{"formula": "Ag₂BrCl₂Rb", "sg": "P2₁/m, monoclinic", "xc": "r2SCAN+rVV10", "rubidium electric field gradient (Vzz) [×10²¹ V/m²]": 1.70, "electric field gradient asymmetry η at the rubidium nucleus": 0.30, "absolute value of eQV_zz/h at the rubidium nucleus [MHz]": 5.50, "highest Rb NQR frequency [MHz]": 2.79, "silver electric field gradient (Vzz) [×10²¹ V/m²]": 4.88, "electric field gradient asymmetry η at the silver nucleus": 0.83}
{"formula": "La₂NiSb₂ (lanthanum nickel antimonide)", "sg": "P6₃/mmc, hexagonal", "xc": "r2SCAN+rVV10", "lanthanum electric field gradient (Vzz) [×10²¹ V/m²]": -1.31, "electric field gradient asymmetry η at the lanthanum nucleus": 0.00, "absolute value of eQV_zz/h at the lanthanum nucleus [MHz]": 6.50, "highest La NQR frequency [MHz]": 1.39, "nickel electric field gradient (Vzz) [×10²¹ V/m²]": 3.74, "electric field gradient asymmetry η at the nickel nucleus": 0.00}
{"formula": "LiSn3Sb(PO4)6", "sg": "R3", "xc": "r2SCAN", "lithium electric field gradient (Vzz) [×10²¹ V/m²]": 0.00, "antimony electric field gradient (Vzz) [×10²¹ V/m²]": 0.38, "electric field gradient asymmetry η at the antimony nucleus": 0.00, "absolute value of eQV_zz/h at the antimony nucleus [MHz]": 5.03, "highest Sb NQR frequency [MHz]": 1.51}
{"formula": "Tl3Cd2PaSe6", "sg": "C2/m", "xc": "r2SCAN+rVV10", "cadmium electric field gradient (Vzz) [×10²¹ V/m²]": -1.14, "electric field gradient asymmetry η at the cadmium nucleus": 0.12, "protactinium electric field gradient (Vzz) [×10²¹ V/m²]": -6.71, "electric field gradient asymmetry η at the protactinium nucleus": 0.27}
{"formula": "CaY₆Te₈ (calcium yttrium telluride)", "sg": "Fm3̄m, cubic", "xc": "r2SCAN+rVV10", "calcium electric field gradient (Vzz) [×10²¹ V/m²]": 0.00, "yttrium electric field gradient (Vzz) [×10²¹ V/m²]": -0.87, "electric field gradient asymmetry η at the yttrium nucleus": 0.76}
{"formula": "YTiGe (yttrium titanium germanide)", "sg": "P4/nmm, tetragonal", "xc": "r2SCAN", "yttrium electric field gradient (Vzz) [×10²¹ V/m²]": -2.84, "electric field gradient asymmetry η at the yttrium nucleus": 0.00, "titanium electric field gradient (Vzz) [×10²¹ V/m²]": -0.38, "electric field gradient asymmetry η at the titanium nucleus": 0.00, "absolute value of eQV_zz/h at the titanium nucleus [MHz]": 2.29, "highest Ti NQR frequency [MHz]": 0.491}
{"formula": "La₆MgTe₈ (lanthanum magnesium telluride)", "sg": "Fm3̄m, cubic", "xc": "r2SCAN+rVV10", "magnesium electric field gradient (Vzz) [×10²¹ V/m²]": 0.00, "lanthanum electric field gradient (Vzz) [×10²¹ V/m²]": -1.28, "electric field gradient asymmetry η at the lanthanum nucleus": 0.66, "absolute value of eQV_zz/h at the lanthanum nucleus [MHz]": 6.39, "highest La NQR frequency [MHz]": 1.31}
{"formula": "Ag2NiPdO4", "sg": "P2/m", "xc": "r2SCAN+U", "nickel electric field gradient (Vzz) [×10²¹ V/m²]": 3.64, "electric field gradient asymmetry η at the nickel nucleus": 0.15, "absolute value of eQV_zz/h at the nickel nucleus [MHz]": 14.3, "highest Ni NQR frequency [MHz]": 7.16}
{"formula": "Zr-Nb-Ni compound ZrNbNi", "sg": "P2₁/m, monoclinic", "xc": "r2SCAN", "zirconium electric field gradient (Vzz) [×10²¹ V/m²]": 5.12, "electric field gradient asymmetry η at the zirconium nucleus": 0.97, "absolute value of eQV_zz/h at the zirconium nucleus [MHz]": 21.8, "highest Zr NQR frequency [MHz]": 5.78, "niobium electric field gradient (Vzz) [×10²¹ V/m²]": 7.55, "electric field gradient asymmetry η at the niobium nucleus": 0.40}
{"formula": "V-Mn-Ga compound V₆MnGa", "sg": "Pm3̄, cubic", "xc": "r2SCAN", "vanadium electric field gradient (Vzz) [×10²¹ V/m²]": 3.77, "electric field gradient asymmetry η at the vanadium nucleus": 0.98, "absolute value of eQV_zz/h at the vanadium nucleus [MHz]": 4.74, "highest V NQR frequency [MHz]": 0.911, "manganese electric field gradient (Vzz) [×10²¹ V/m²]": 0.00, "gallium electric field gradient (Vzz) [×10²¹ V/m²]": 0.00}
{"formula": "La-Rh-Al compound LaRh₂Al₉", "sg": "I4₁/amd, tetragonal", "xc": "r2SCAN", "lanthanum electric field gradient (Vzz) [×10²¹ V/m²]": -3.36, "electric field gradient asymmetry η at the lanthanum nucleus": 0.00, "absolute value of eQV_zz/h at the lanthanum nucleus [MHz]": 16.7, "highest La NQR frequency [MHz]": 3.58, "rhodium electric field gradient (Vzz) [×10²¹ V/m²]": 2.92, "electric field gradient asymmetry η at the rhodium nucleus": 0.76}
{"formula": "Cu3Nb(PO4)4", "sg": "Pm", "xc": "r2SCAN", "niobium electric field gradient (Vzz) [×10²¹ V/m²]": 15.8, "electric field gradient asymmetry η at the niobium nucleus": 0.15, "absolute value of eQV_zz/h at the niobium nucleus [MHz]": 122, "highest Nb NQR frequency [MHz]": 20.3}